Within r²SCAN, Ca₂BiNbO₆ (space group Cmc2₁, #36) is found to have a frequency of the most intense IR-active phonon of 698 cm⁻¹, an intensity of the strongest infrared line of 1213 km/mol, a combined IR intensity of all vibrational modes of 7286 km/mol and a highest LO frequency of the IR-active modes of 843 cm⁻¹.